Within r2SCAN, Cu4SiP8 (I41/a) is found to have an average vibrational frequency of the copper atoms of 136 cm⁻¹, an average vibrational frequency of the silicon atoms of 360 cm⁻¹ and an average vibrational frequency of the phosphorus atoms of 318 cm⁻¹.
Within r2SCAN, niobium(II) sulfide (#62) is found to have a bulk elastic modulus of 131 GPa.
Within r2SCAN, double perovskite IrLuBa2O6 is found to have a computed band gap in the semiconducting spin channel of 3.34 eV.
L-antimony(III) oxide fluoride was studied in r2SCAN+rVV10, where its CBM effective mass equals 0.85 m_e.
Within r2SCAN, HfLaSbO6 (#163) (evaluated at temperature T = 600 K) is found to have a frequency at which the normalised accumulated lattice thermal conductivity for 100 nm crystallites reaches 50% of 60 cm⁻¹ and a frequency at which the normalised accumulated lattice thermal conductivity for 100 nm crystallites reaches 90% of 243 cm⁻¹.
Within r2SCAN, LaBaSi4N7 (#186) (evaluated at temperature T = 600 K) is found to have a frequency at which the normalised accumulated lattice thermal conductivity for 100 nm crystallites reaches 50% of 76 cm⁻¹ and a frequency at which the normalised accumulated lattice thermal conductivity for 100 nm crystallites reaches 90% of 513 cm⁻¹.
Within r2SCAN with HSE06 band edges, substitutional Ni on the Mg site in columbite-type magnesium metavanadate (#60) (remark: further charges may be stable) is found to have a luminescence band width at room temperature for capture of an electron by the defect with charge +1 of 0.54 eV.
MnCuOSe (#129) was studied in r2SCAN, where its Pugh's ratio B/G equals 2.78, its longitudinal acoustic velocity equals 3.81 km/s, its transverse elastic wave velocity vt equals 1.88 km/s, its average acoustic velocity equals 2.11 km/s, its characteristic Debye temperature Θ equals 243 K and its minimum lattice thermal conductivity κ_min equals 0.63 W m⁻¹ K⁻¹.
Ga2Au2Y (#139) was studied in r2SCAN, where its ΔHf equals -0.64 eV/atom.
Within HSE06, LaSnSe (P4/nmm) is found to have a computed bandgap energy of 0.00 eV.
GaLiCl3 (#62) was studied in r2SCAN, where its E(VB) − E(VB−1) equals 0.00 eV.
P-type transport in zirconium silicon telluride (#129) was studied in r2SCAN+SOC (remark: The undoped crystal's own electrons and holes change the coefficient by 10 μV/K or more up to 10²¹ per cm³ at 300 K, up to 10²¹ at 600 K and up to 10²¹ at 900 K, and the second set's often at heavier doping and lower temperature too. Those values, of which some even have their sign reversed, hang on the overlap, and on giving electrons and holes the same relaxation time. r2SCAN can close a real gap. HSE06 gives these bands no gap), where its Seebeck coefficient at 600 K and a carrier concentration of 1e+20 cm⁻³ equals -9 μV K⁻¹.